Simulation summary

[DFT (r2SCAN)] ScW2Re2C4 (P63mc): elongation at peak tensile stress = 13 %, ideal tensile strength in the [001] direction = 56.4 GPa
[AM05] MoNi2 (#191): DOS near E_F (about ±0.2 eV) = 0.851 states/eV per atom, average electron speed at the Fermi level = 4.094 10⁵ m/s